Computed values

monoclinic Sn₄Pd₄Sr₃ (space group C2/m, monoclinic) was studied in r2SCAN, where its free-carrier plasma energy without interband screening equals 3.80 eV, its lowest bare plasma energy over all polarisations equals 2.45 eV, its first (lowest) plasmon energy equals 11.39 eV, its −ε_1/ε_2 at 633 nm equals 0.69 and its solar absorptance of an opaque sample equals 41 %. Within r2SCAN, orthorhombic In₄Zn₂Mg₅ (space group Pbam, orthorhombic) is found to have a free-carrier plasma energy without interband screening of 6.41 eV, a lowest bare plasma energy over all polarisations of 5.23 eV, a first (lowest) plasmon energy of 11.56 eV, a −ε_1/ε_2 at 633 nm of 1.7, a solar absorptance of an opaque sample of 15 % and a visible light transmission (VLT) through a 10 nm film of 16 %. Within r2SCAN, tetragonal Zn₄Y₃Ca (space group P4/mmm, tetragonal) is found to have a free-carrier plasma energy without interband screening of 3.93 eV, a lowest bare plasma energy over all polarisations of 3.76 eV, a first (lowest) plasmon energy of 12.52 eV, a solar absorptance of an opaque sample of 45 %, a visible light transmission (VLT) through a 10 nm film of 28 % and a width of the energy range where the principal components of Re ε differ in sign of 0.00 eV. Within r2SCAN, rhombohedral SnGaPdCa (space group R3m, rhombohedral) is found to have a free-carrier plasma energy without interband screening of 5.00 eV, a lowest bare plasma energy over all polarisations of 4.01 eV, a first (lowest) plasmon energy of 12.74 eV, a −ε_1/ε_2 at 633 nm of 0.43, a solar absorptance of an opaque sample of 42 % and a visible light transmission (VLT) through a 10 nm film of 39 %. tetragonal Co₂HfP₂ (space group I4/mmm, tetragonal) was studied in r2SCAN, where its free-carrier plasma energy without interband screening equals 2.88 eV, its lowest bare plasma energy over all polarisations equals 2.57 eV, its first (lowest) plasmon energy equals 21.62 eV, its solar absorptance of an opaque sample equals 45 %, its visible light transmission (VLT) through a 10 nm film equals 25 % and its width of the energy range where the principal components of Re ε differ in sign equals 0.00 eV. Sr2PdAl3 (space group R-3m) was studied in r2SCAN, where its free-carrier plasma energy without interband screening equals 4.76 eV, its lowest bare plasma energy over all polarisations equals 4.49 eV, its first (lowest) plasmon energy equals 12.54 eV, its −ε_1/ε_2 at 633 nm equals 0.70, its solar absorptance of an opaque sample equals 34 % and its visible light transmission (VLT) through a 10 nm film equals 34 %. Within r²SCAN+rVV10, Sb5Se5S2 (space group C2/m) is found to have a free-carrier plasma energy without interband screening of 2.85 eV, a lowest bare plasma energy over all polarisations of 0.52 eV, a solar absorptance of an opaque sample of 51 %, a visible light transmission (VLT) through a 10 nm film of 24 % and an avg. Im ε_inter for λ from 800 to 2500 nm of 12. La3SbN (space group P4/mbm) was studied in r²SCAN+rVV10, where its free-carrier plasma energy without interband screening equals 4.13 eV, its lowest bare plasma energy over all polarisations equals 3.82 eV, its first (lowest) plasmon energy equals 8.05 eV, its −ε_1/ε_2 at 633 nm equals 0.45, its solar absorptance of an opaque sample equals 46 % and its visible light transmission (VLT) through a 10 nm film equals 69 %. trigonal Cu₃NiSr₂Si₂ (space group P3m1, trigonal) was studied in r2SCAN, where its free-carrier plasma energy without interband screening equals 4.53 eV, its lowest bare plasma energy over all polarisations equals 1.92 eV, its first (lowest) plasmon energy equals 12.21 eV, its −ε_1/ε_2 at 633 nm equals 0.40, its solar absorptance of an opaque sample equals 42 % and its visible light transmission (VLT) through a 10 nm film equals 44 %. Within r2SCAN, BaAuIn6 (space group P4/mmm) is found to have a free-carrier plasma energy without interband screening of 4.85 eV, a lowest bare plasma energy over all polarisations of 3.44 eV, a first (lowest) plasmon energy of 10.73 eV, a −ε_1/ε_2 at 633 nm of 0.08, a solar absorptance of an opaque sample of 35 % and a visible light transmission (VLT) through a 10 nm film of 18 %. Within r2SCAN, hexagonal Sn₄Rh₆La (space group P-6m2, hexagonal) is found to have a free-carrier plasma energy without interband screening of 3.17 eV, a lowest bare plasma energy over all polarisations of 3.11 eV, a first (lowest) plasmon energy of 14.42 eV, a solar absorptance of an opaque sample of 44 %, a visible light transmission (VLT) through a 10 nm film of 24 % and a width of the energy range where the principal components of Re ε differ in sign of 0.00 eV. Within r²SCAN+rVV10, rhombohedral BiSnAs₂ (space group R-3m, rhombohedral) is found to have a free-carrier plasma energy without interband screening of 7.55 eV, a lowest bare plasma energy over all polarisations of 7.35 eV, a first (lowest) plasmon energy of 16.39 eV, a −ε_1/ε_2 at 633 nm of 1.2, a solar absorptance of an opaque sample of 18 % and a visible light transmission (VLT) through a 10 nm film of 9 %. Within r2SCAN, orthorhombic Pd₂NbTaB₂ (space group Amm2, orthorhombic) is found to have a free-carrier plasma energy without interband screening of 4.50 eV, a lowest bare plasma energy over all polarisations of 2.83 eV, a first (lowest) plasmon energy of 18.75 eV, a solar absorptance of an opaque sample of 43 %, a visible light transmission (VLT) through a 10 nm film of 18 % and a width of the energy range where the principal components of Re ε differ in sign of 0.00 eV. tetragonal Zn₈Pt₄Sr (space group I4/mmm, tetragonal) was studied in r2SCAN, where its free-carrier plasma energy without interband screening equals 5.49 eV, its lowest bare plasma energy over all polarisations equals 4.33 eV, its first (lowest) plasmon energy equals 12.85 eV, its −ε_1/ε_2 at 633 nm equals 1.3, its solar absorptance of an opaque sample equals 30 % and its visible light transmission (VLT) through a 10 nm film equals 44 %. cubic La₆SrTe₈ (space group Fm-3m, cubic) was studied in r²SCAN+rVV10, where its free-carrier plasma energy without interband screening equals 3.48 eV, its first (lowest) plasmon energy equals 13.04 eV, its solar absorptance of an opaque sample equals 68 %, its visible light transmission (VLT) through a 10 nm film equals 80 % and its avg. Im ε_inter for λ from 800 to 2500 nm equals 2.3. Within r2SCAN, Nb3W2Mo4 (space group P-3m1) is found to have a free-carrier plasma energy without interband screening of 6.80 eV, a lowest bare plasma energy over all polarisations of 6.37 eV, a first (lowest) plasmon energy of 10.94 eV, a −ε_1/ε_2 at 633 nm of 0.13, a solar absorptance of an opaque sample of 34 % and a visible light transmission (VLT) through a 10 nm film of 17 %.